Task: estimate the r²SCAN+rVV10 result for CaAl2Si2-type BaMg2As2.
Answer: dω/dP of the highest-frequency phonon 4.5 cm-1/GPa, mode Grüneisen parameter γ of the highest optical phonon 0.82, smallest Gruneisen parameter of phonon modes at 50 cm-1 and above 0.82 and bulk modulus B 51 GPa

Q: What does r²SCAN give for Sc3P [No. 62]?
A: The dω/dP of the highest-frequency phonon is 5.5 cm-1/GPa, the mode Grüneisen parameter γ of the highest optical phonon is 1.27, the smallest Gruneisen parameter of phonon modes at 50 cm-1 and above is -0.6 and the bulk modulus B is 76 GPa.